Simulation summary

trigonal BeSe (P3̄m1, No. 164) by r²SCAN+D3(BJ) → unit cell volume (Z = 2) 72.91 Å³
Ba2NiPdO4 (P21/m) by r²SCAN → unit cell volume (16 atoms) 279.2 Å³
trigonal AlSiP (P3m1, No. 156) by r²SCAN → unit cell volume (6 atoms) 122.8 Å³, volume per atom 20.47 Å³
CoMo (R-3m) by MACE-MPA-0 (machine-learned potential) (remark: not the ground state) → unit cell volume (hexagonal axes) 80.09 Å³, number of formula units Z 3, volume per atom 13.35 Å³
Cs2CuCoS2Cl (I-4m2) by r²SCAN → unit cell volume (14 atoms) 358.4 Å³
ZnCd5Se2Te4 (P3m1) by TM (remark: doubtful: the cell isn't fully relaxed) → unit cell volume 375.0 Å³, number of atoms in the cell 12
cubic LiPt (Pm3̄m, No. 221) by r²SCAN → unit cell volume (2 atoms) 24.98 Å³
triclinic ZnMoO₄ by r²SCAN+D3 (remark: D3 may have made this false) → unit cell volume 510.1 Å³, number of atoms in the cell 36
Ta2Nb2V3N7 (C2/m) by r²SCAN → unit cell volume (Z = 2) 280.1 Å³
orthorhombic BiMn₂O₂(PO₄) (Pnma, No. 62) by r²SCAN+U → unit cell volume 528.4 Å³, number of atoms in the cell 40
tetragonal MoCrAl (I4mm, No. 107) by optB88-vdW → unit cell volume 84.83 Å³, number of atoms in the cell 6, volume per atom 14.14 Å³
Hf2Ru3Ga (P4/mmm) by r²SCAN → unit cell volume (Z = 1) 94.44 Å³
rhombohedral C (R3̄, No. 148) by GGA-PBEsol → unit cell volume (hexagonal axes, 24 atoms) 133.0 Å³, volume per atom 5.540 Å³
AgAl5 (C2/m) by GGA-PBEsol → unit cell volume (12 atoms) 195.6 Å³
cubic AgPdAl₂ (Fm3̄m, No. 225) by GGA-PBE → unit cell volume (16 atoms) 246.4 Å³
rhombohedral Ba₆Tc₂ON₆ (R3̄, No. 148) by r²SCAN → unit cell volume (hexagonal axes, Z = 3) 988.2 Å³
orthorhombic ZrTaW₂Si₈ (C222, No. 21) by GGA-PBEsol → unit cell volume (24 atoms) 343.1 Å³
monoclinic Pb₃ZrNb₂O₉ (Pm, No. 6) by LDA → unit cell volume (Z = 1) 200.1 Å³
BaAlSn3 (C2/m) by r²SCAN → unit cell volume (Z = 8) 1248 Å³, volume per atom 31.20 Å³
monoclinic Ga₂Al₃O₈ (C2/m, No. 12) by MACE-MPA-0 (machine-learned potential) → unit cell volume 263.0 Å³, number of formula units Z 2
Cs2Rb2TeSe (P21/m) by MACE-MPA-0+D3(BJ) (machine-learned potential) → unit cell volume 590.3 Å³, number of atoms in the cell 12
monoclinic ordered Cd₀.₂₅Zn₀.₇₅Te (Cm, No. 8) by GGA-PBEsol → unit cell volume (16 atoms) 470.0 Å³
Mn23B2C4 (Imm2) by r²SCAN → unit cell volume 624.7 Å³, number of formula units Z 2
hexagonal Sc₂SbTe (P6₃/mmc, No. 194) by r²SCAN → unit cell volume 204.5 Å³, number of formula units Z 2
trigonal Sr₂MnZnO₂SeS (P3m1, No. 156) by GGA-PBEsol → unit cell volume (16 atoms) 317.6 Å³
MgPbHg6Se8 (Pm) by r²SCAN → unit cell volume (16 atoms) 485.4 Å³
trigonal AuAgBr₆ (P312, No. 149) by r²SCAN → unit cell volume 222.6 Å³, number of formula units Z 1, volume per atom 27.83 Å³
Sr2FeMoSe6 (Fm-3m) by PET-OMat-S (machine-learned potential) → unit cell volume 988.5 Å³, number of formula units Z 4, volume per atom 24.71 Å³
tetragonal Sr₂PdAu₃Sn₄ (P4̄m2, No. 115) by r²SCAN → unit cell volume (Z = 1) 246.9 Å³, volume per atom 24.69 Å³
monoclinic Ca₃Sc₂Hf₅N₁₀ (C2/m, No. 12) by r²SCAN → unit cell volume 492.4 Å³, number of formula units Z 2, volume per atom 12.31 Å³
monoclinic Zr₅Ta₃Co₂Ni₂ (Cm, No. 8) by r²SCAN → unit cell volume (24 atoms) 409.1 Å³
Ba2Bi2O2Te3 (C2/m) by r²SCANh → unit cell volume (Z = 2) 552.2 Å³